{"formula": "BaGeS3", "sg": "P2_1/c", "xc": "r2SCAN and r2SCAN+rVV10", "highest LO frequency of the IR-active modes [cm⁻¹]": 451}
{"formula": "Ti4CrCo10Ge5", "sg": "R-3m", "xc": "r2SCAN", "V_zz at the Cr nucleus [×10²¹ V/m²]": 0.16, "(V_xx − V_yy)/V_zz at the Cr site": 0.00, "absolute value of the nuclear quadrupole coupling constant of chromium [MHz]": 0.573, "highest Cr NQR frequency [MHz]": 0.287}
{"formula": "Rb2LaHgF8", "sg": "P-1", "xc": "r2SCAN", "N_V (300 K) [per cm³]": 9.5e+20, "separation of the two highest valence bands in the VBM spin channel [eV]": 0.29, "splitting between the highest spin-up and highest spin-down valence states [eV]": 0.29}
{"formula": "C11H14BrNO3S", "sg": "P-1", "xc": "r2SCAN+rVV10", "absolute value of the nuclear quadrupole coupling constant of sulfur [MHz]": 9.19, "highest S NQR frequency [MHz]": 4.61, "V_zz at the Br nucleus [×10²¹ V/m²]": 74.0, "(V_xx − V_yy)/V_zz at the Br site": 0.14, "absolute value of the nuclear quadrupole coupling constant of bromine [MHz]": 552, "highest Br NQR frequency [MHz]": 277}
{"formula": "Li2Te2O5", "sg": "Pccn", "xc": "r2SCAN", "conduction-band effective mass [m0]": 2.60}
{"formula": "La2InGa", "sg": "P4/mmm", "case": "(102)-oriented surface, La2InGa termination above La2InGa", "xc": "r2SCAN", "work function [eV]": 3.13}
{"formula": "Pr2Co15Al2", "sg": "R-3m", "xc": "r2SCAN", "remark": "4f levels left out", "computed band gap [eV]": 0.00}
{"formula": "SiC", "sg": "C2", "case": "Ge on the Si site (GeSi) (site 2 of 3), 1 in 15", "xc": "r2SCAN", "remark": "doubtful: the cells may differ in a second way, such as a distortion that only some of them made, so their differences needn't come from the stated change", "a-axis length [Å]": 4.284, "lattice constant b [Å]": 14.05, "c-axis length [Å]": 2.938, "⟨d⟩ from the doped site to its 2 NNs [Å]": 1.956, "lattice volume change on a per-atom basis [%]": 0.919}